DFT results

LiOH (lithium hydroxide) in No. 129, atomically thin sheet, 1 layer | PBE+D3(BJ) | cleavage energy Ecl: 0.43 J m⁻²
TaSe2 in P63/mmc, sheet, 3 layers | LDA | cleavage energy Ecl: 0.25 J m⁻²